Sc₆Pd₅In (Immm) was studied in r²SCAN, where its In-site V_zz equals -2.38 ×10²¹ V/m², its indium electric field gradient (EFG) asymmetry parameter equals 0.08, its magnitude of e²qQ/h at the In site equals 44.4 MHz and its maximum indium nuclear quadrupole resonance (NQR) frequency equals 7.39 MHz.
PtIr3Ge2Si2 (Amm2) was studied in HSE06, where its N(E) within ~0.2 eV of E_F equals 0.382 states/eV per atom.
Within r2SCAN+SOC, RbFeS₂ (Immm) is found to have a MAE density of 0.090 MJ/m³ and a MAE of 0.058 meV per magnetic atom.
Within r²SCAN, NpSeF (P6̄m2) is found to have a spacing between the uppermost valence band and the next one of like spin of 0.00 eV.
In the lab, ZnO (P63mc) shows a cohesive energy of 174 kcal/mol. In the lab, ZnO (zincite, P63mc) shows a density of 5.606 g/cm³. zinc oxide (ZnO) (Pa3̄) was studied in r²SCAN, where its density equals 6.24 g cm⁻³, its energy above the lowest-energy combination of other phases equals 157 meV per atom and its atomisation energy per atom equals 3.64 eV/atom.
Within r2SCAN+rVV10, Sr₆IrZn (C2/m) is found to have a lightness in the CIE L*a*b* color space of 80, an a* coordinate in CIELAB color space of 0.00, a CIELAB b* of 5 and a C* value in CIELAB color space of 5.
MnBr₂F₈ (P1̄) was studied in r2SCAN+rVV10 shifted to the HSE06 gap, where its n (λ = 589 nm, E at 26° to b) equals 1.60, its n at 589 nm along the indicatrix axis 20° from the crystallographic c axis equals 2.15 and its refractive index at 589 nm in a direction 40° from the a axis equals 2.79.
Within r2SCAN+U+rVV10, ordered TiI₁.₅Br₁.₅ (P6̄2m) is found to have an energy above the convex hull of 26 meV per atom, a density of 4.40 g cm⁻³ and a formation energy per atom including spin-orbit coupling of -1.148 eV/atom.
A vacancy on the B sublattice (VB) in MgSi₂B₁₂ (Pnma) (site 4c at 0.35 0.25 0.35) was studied in r2SCAN with HSE06 band edges, where its zero-phonon line for hole capture in charge state -1 equals 1.57 eV, its relaxation energy for hole capture in charge state -1 equals 0.27 eV, its average phonon energy ⟨ħω⟩ for hole trapping at a defect of charge -1 equals 58 meV, its Huang–Rhys factor S (lower bound, hole capture, q = -1) equals 4.6, its classical NMP hole-capture barrier (initial charge state -1) equals 1.58 eV and its peak emission energy E_em for hole capture at charge -1 (if radiative) equals 1.30 eV.
Within r²SCAN, BaCa₂Ti₂O₇ (I4/mmm) is found to have a magnitude of e²qQ/h at the Ca site of 3.80 MHz, a maximum calcium nuclear quadrupole resonance (NQR) frequency of 0.814 MHz, a Ti-site V_zz of -0.38 ×10²¹ V/m², a titanium electric field gradient (EFG) asymmetry parameter of 0.00, a magnitude of e²qQ/h at the Ti site of 2.25 MHz and a maximum titanium nuclear quadrupole resonance (NQR) frequency of 0.482 MHz.
Se substituting for P (SeP) (next to 3 Al and 1 In) in InAl₂P₂Sb (Cm) (1 in 12) was studied in HSE06, where its theoretical largest energy gap near the Fermi level equals 1.609 eV and its theoretical occupied-unoccupied gap equals 0.000 eV.
Within r²SCAN, Ta₄BAs (P4/mcc) is found to have a Ta-site V_zz of -13.4 ×10²¹ V/m², a tantalum electric field gradient (EFG) asymmetry parameter of 0.77, a magnitude of e²qQ/h at the Ta site of 1029 MHz, a maximum tantalum nuclear quadrupole resonance (NQR) frequency of 207 MHz, a B-site V_zz of 1.16 ×10²¹ V/m² and a boron electric field gradient (EFG) asymmetry parameter of 0.00.
Within r2SCAN+U, Pb₂Cu(BO₃)₂ (P2₁/c) is found to have a magnitude of the Cu spin magnetic moment with spin-orbit coupling of 0.69 μ_B and a total spin magnetic moment with spin-orbit coupling of 1.00 μB per formula unit.
Within r²SCAN, Sr2Rh4ZnSb3 (P-4m2) is found to have a ratio of absorption cross-section to particle volume for a small sphere suspended in water at wavelengths of 400 to 700 nm of 26 μm²/μm³ and a ratio of absorption cross-section to particle volume for a small sphere suspended in water at wavelengths of 700 to 1350 nm of 6.8 μm²/μm³.
Within r²SCAN, MgAgGa₂ (I4/mmm) (remark: metallic, and in good metals electrons carry most of the heat) is found to have a K/G of 4.24, a compressional wave velocity of 3.69 km/s, a speed of sound (transverse waves) of 1.56 km/s, a mean acoustic wave velocity of 1.77 km/s, a Θ_D of 202 K and a κ_min of 0.56 W m-1 K-1.
L1₁-ordered PtCu (at 9 GPa) was studied in r²SCAN, where its relative volume variation equals -3.683 %.